Calculated properties

- boron nitride (Fmm2), electrons: r²SCAN + SOC maximum power factor divided by relaxation time at 300 K 5.4 ×10¹⁰ W/(m K² s), maximum power factor divided by relaxation time at 600 K 15 ×10¹⁰ W/(m K² s), maximum power factor divided by relaxation time at 900 K 29 ×10¹⁰ W/(m K² s)
- Ca<sub>3</sub>Pt<sub>2</sub>Ga<sub>9</sub> intermetallic (C2/m), Mg-on-Ca substitution (16-fold site), 1 out of 6: DFT-HSE06 electronic DOS in a window of about ±0.4 eV centered on the Fermi energy 0.252 states/eV per atom
- BaTe2F10 (C2/c), electrons: HSE06 + SOC Seebeck coefficient (1e+18 cm⁻³ doping, 900 K) -719 μV K⁻¹, Seebeck coefficient (1e+19 cm⁻³ doping, 900 K) -521 μV K⁻¹, Seebeck coefficient (1e+20 cm⁻³ doping, 900 K) -323 μV K⁻¹, Seebeck coefficient (1e+21 cm⁻³ doping, 900 K) -131 μV K⁻¹
- scandium aluminum gallium nitride ScAl<sub>6</sub>GaN<sub>8</sub> (P3m1), [0001] axis strained uniaxially by +3.6%: DFT-r2SCAN lattice parameter along the a axis 3.136 Å, lattice parameter c 21.12 Å, crystallographic density D<sub>x</sub> 3.588 g/cm3, average nearest-neighbor distance ⟨d<sub>NN</sub>⟩ 1.923 Å, shortest Sc–neighbor distance in the first coordination shell 2.018 Å, longest Sc bond length in the first coordination shell 2.208 Å
- cobalt gallium boride Co<sub>21</sub>Ga<sub>2</sub>B<sub>6</sub> (Fm-3m), (100) facet, B-terminated, with 2 Ga beneath: DFT-r2SCAN work function 4.72 eV
- amorphous Al<sub>0.89</sub>La<sub>0.11</sub>O<sub>0.704</sub>N<sub>0.531</sub>: r²SCAN+rVV10 (remark: a learned potential made the glass; this method failed its lab check; its conductivities tend to be low) κ<sub>AF</sub> at 100 K 0.443 W/mK, κ<sub>AF</sub> at 150 K 0.717 W/mK, κ<sub>AF</sub> at 200 K 0.928 W/mK, κ<sub>AF</sub> at 250 K 1.08 W/mK, κ<sub>AF</sub> at 400 K 1.34 W/mK, κ<sub>AF</sub> at 500 K 1.42 W/mK
- Pd<sub>13</sub>Bi<sub>3</sub> intermetallic (Amm2): DFT-r2SCAN N(E<sub>F</sub>) 0.41 per eV per atom
- yttrium scandium arsenide Y<sub>2</sub>ScAs<sub>3</sub> (P-3m1): DFT-r2SCAN imaginary dielectric function ε<sub>2</sub> (interband only) at 3 eV 11, imaginary dielectric function ε<sub>2</sub> (interband only) at 5 eV 8.6
- InGaTe5 (I-4): r²SCAN+rVV10 cell volume per atom 32.9 Å³/atom
- WZ gallium(III) arsenide: derived from G0W0@HSE06 G0W0 correction to the HSE06 band gap 0.29 eV
- Ni<sub>80</sub>Si<sub>20</sub> glass (at.%): DFT-r2SCAN (remark: a learned potential made the glass; some cells are partly ordered; this method failed its lab check) κ<sub>ph</sub> at 300 K 0.94 W/mK
- LiSrFeF6 (P21/c): r²SCAN+U linear pressure coefficient of E<sub>g</sub> -1.4 meV/GPa, calculated change in band gap per unit volumetric strain 0.08 eV, calculated direct band gap deformation potential ∂E<sub>g</sub>,dir/∂ln V 0.08 eV, logarithmic derivative of the magnetic moment with respect to volume 0.00, bulk modulus (K) 56.9 GPa
- AgBi(SO4)2 (R-3): r²SCAN shifted to the HSE06 gap direct absorption onset at α = 1 μm⁻¹ 5.71 eV, calculated optical absorption onset relative to E<sub>g</sub> 0.57 eV, direct absorption onset at α = 10 μm⁻¹ 5.90 eV, direct contribution to the absorption coefficient at 589 nm 0.00 per μm, maximum theoretical PV efficiency for a 0.5-micrometer-thick absorber (direct absorption only) 0.0 %
- Ti<sub>2</sub>Bi intermetallic (I4/mmm), (001) facet: DFT-r2SCAN work function 3.67 eV
- strontium lanthanum silver sulfide SrLaAgS<sub>3</sub> (Pnma): r²SCAN+rVV10 distance to the convex hull 37 meV atom⁻¹, cohesive energy (E<sub>coh</sub>) 5.00 eV atom⁻¹, crystallographic density D<sub>x</sub> 4.85 g/cm3
- Ba2WS5 (Pnma): DFT-r2SCAN formation energy -1.55 eV atom⁻¹
- MgTiAuZn (F-43m): DFT-r2SCAN average Bader charge of Mg 1.60 e, average Bader charge of Ti 1.35 e, average Bader charge of Au -2.15 e, average Bader charge of Zn -0.79 e
- MnPd7 (Fm-3m): DFT-r2SCAN largest atomic magnetic moment 4.27 Bohr magnetons, net magnetization 0.63 T, spin polarization ratio at the Fermi energy (absolute value) 57.1 %, magnetic energy difference ΔE = E<sub>other</sub> − E<sub>FM</sub> (lowest-energy other order) 28 meV per magnetic atom
- Ti<sub>2</sub>Fe<sub>2</sub>Co<sub>7</sub>Au intermetallic (P1), middle dopant pair: DFT-r2SCAN (remark: doubtful) electronic DOS in a window of about ±0.4 eV centered on the Fermi energy 0.889 states/eV per atom, spin polarisation of the electronic states near the Fermi level -49.39 %, total magnetization of the cell 31.14 Bohr magnetons, highest spin moment of any atom 3.178 Bohr magnetons, defect–defect interaction energy (negative if attractive) -0.651 eV
- titanium sulfide Ti<sub>2</sub>S (P-3m1), using the Zr<sub>2</sub>S cell parameters: PBEsol+DMFT long-time d-shell moment in the paramagnet (maximum over sites) 0.178 Bohr magnetons, largest instantaneous d-electron local moment 1.675 Bohr magnetons, mass enhancement m*/m 1.314
- C<sub>8</sub>H<sub>10</sub>N<sub>4</sub>O<sub>2</sub> (P2<sub>1</sub>/c): r²SCAN+rVV10 zz component of the O electric-field-gradient tensor in its principal axis system 20.3 ×10²¹ V/m², (V<sub>xx</sub> − V<sub>yy</sub>)/V<sub>zz</sub> at the O site 0.82, unsigned quadrupole coupling constant (QCC) of O 12.6 MHz, position of the highest-frequency peak in the oxygen NQR spectrum 3.42 MHz
- FePd<sub>6</sub>Bi intermetallic (Fm-3m): DFT-r2SCAN N(E<sub>F</sub>) 0.18 per eV per atom
- potassium sodium zirconium oxide K<sub>3</sub>NaZr<sub>2</sub>O<sub>6</sub> (C2/m): DFT-r2SCAN ⟨V<sub>Bader</sub>⟩(K) 17.5 Å3, ⟨V<sub>Bader</sub>⟩(Na) 8.0 Å3, ⟨V<sub>Bader</sub>⟩(Zr) 10.4 Å3, ⟨V<sub>Bader</sub>⟩(O) 15.6 Å3
- Li<sub>4</sub>Fe(As<sub>3</sub>O<sub>9</sub>)<sub>2</sub>·4H<sub>2</sub>O (P-1): r²SCAN+U MFP above which phonons contribute half of κ<sub>L</sub> at 300 K from the Boltzmann transport equation with r²SCAN+U 7.8 nm, relative weight of four-phonon processes in the scattering of heat-conducting phonons at 300 K (r2SCAN+U Boltzmann transport) 19.9 %